Simulation summary

compound & symmetry & theory & result \\
\hline
monoclinic LiCaBiSe$_{3}$ & Cm & r2SCAN+rVV10 & total magnetic moment 0.00 μB/formula unit \\
cubic Cs$_{2}$CdPdF$_{6}$ & Fm-3m & r2SCAN & net moment per formula unit 0.00 μB \\
cubic HfRhPdGa & F-43m & r2SCAN & total magnetic moment per formula unit 0.00 μB \\
orthorhombic NiCu & Pmmn & PBEsol & magnetic moment 0.22 μB per formula unit \\